Nb4CrRu3 (space group P4/mmm, No. 123); r²SCAN; elastic constant (C11) 323 GPa; elastic constant (C12) 179 GPa; elastic constant (C13) 216 GPa; elastic constant (C33) 292 GPa; elastic constant (C44) 67.3 GPa; elastic constant (C66) 72.1 GPa
HfP2S6 (space group Fdd2); r²SCAN+rVV10; elastic constant (C11) 17.0 GPa; elastic constant (C12) 9.4 GPa; elastic constant (C13) 3.6 GPa; elastic constant (C22) 22.8 GPa; elastic constant (C23) 15.7 GPa; elastic constant (C33) 53.2 GPa